{"formula": "Ba3Te2", "sg": "R-3m", "xc": "r2SCAN+rVV10", "net moment [μB/atom]": 0.01}
{"formula": "Cu3CdTi4O12", "sg": "Im-3", "xc": "BLYP", "remark": "in its own antiferromagnetic order", "net moment [μB/atom]": 0.00}
{"formula": "AgCu2PS4", "sg": "I-4", "xc": "DFT (r2SCAN)", "net moment [μB/atom]": 0.00}
{"formula": "Mn7Sn(PO4)12", "sg": "P1", "xc": "r2SCAN+U", "net moment [μB/atom]": 0.16}
{"formula": "Co2RhS4", "sg": "Imma", "xc": "DFT (r2SCAN)", "net moment [μB/atom]": 0.00}
{"formula": "Sc3MoO6", "sg": "R-3", "xc": "hybrid DFT (HSE06)", "net moment [μB/atom]": 0.00}
{"formula": "Tl2Cu(SO4)2·6H2O", "sg": "P21/c", "xc": "r2SCAN+U", "net moment [μB/atom]": 0.03}
{"formula": "Ti3GeO8", "sg": "C222", "xc": "DFT (r2SCAN)", "net moment [μB/atom]": 0.00}
{"formula": "La2NiTiO6", "sg": "R-3", "case": "(11-20) surface, 5.6 Å film", "xc": "hybrid DFT (HSE06)", "remark": "not the ground state", "net moment [μB/atom]": 0.20}
{"formula": "Sr2RuO5", "sg": "Pnma", "xc": "DFT (r2SCAN)", "net moment [μB/atom]": 0.00}
{"formula": "UIr2Ge2", "sg": "I4/mmm", "case": "+2% biaxial strain in the (001) plane", "xc": "optB86b-vdW", "remark": "not the ground state", "net moment [μB/atom]": 0.44}
{"formula": "Bi3Te2S", "sg": "P-3m1", "xc": "vdW-DF-cx", "net moment [μB/atom]": 0.00}
{"formula": "Co2Pt", "case": "film, in (110) orientation,, thickness ≈ 7 Å, indexed as {100} in the underlying cubic cell, Ni substituted for the outermost Co", "xc": "DFT (r2SCAN)", "net moment [μB/atom]": 1.04}
{"formula": "Mg2HfO4", "sg": "P4122", "xc": "hybrid DFT (HSE06)", "net moment [μB/atom]": 0.00}
{"formula": "MgFeIn4", "sg": "Pmma", "xc": "DFT (r2SCAN)", "net moment [μB/atom]": 0.00}
{"formula": "TaIrGe", "sg": "F-43m", "xc": "r2SCAN+rVV10", "net moment [μB/atom]": 0.00}
{"formula": "KNiCoCl6", "sg": "P312", "xc": "r2SCAN+U+rVV10", "net moment [μB/atom]": 0.22}
{"formula": "Li2PdF6", "sg": "P42/mnm", "xc": "r2SCAN+rVV10", "net moment [μB/atom]": 0.00}
{"formula": "AgCu2AsSe4", "sg": "I-42m", "xc": "HSE06+D3", "net moment [μB/atom]": 0.00}
{"formula": "Ba2YRhO6", "sg": "Fm-3m", "xc": "DFT (r2SCAN)", "net moment [μB/atom]": 0.20}
{"formula": "MgPTe3", "sg": "C2/m", "xc": "r2SCAN+rVV10", "net moment [μB/atom]": 0.00}
{"formula": "MoRu2", "case": "film, in (0001) orientation,, ~13 Å thick, outermost Ru replaced by Fe", "xc": "DFT-LDA", "net moment [μB/atom]": 0.72}
{"formula": "Ce2InS5", "sg": "Pbam", "xc": "DFT (r2SCAN)", "net moment [μB/atom]": 0.00}
{"formula": "Ni6IrPd", "sg": "P4/mmm", "xc": "DFT (r2SCAN)", "net moment [μB/atom]": 0.76}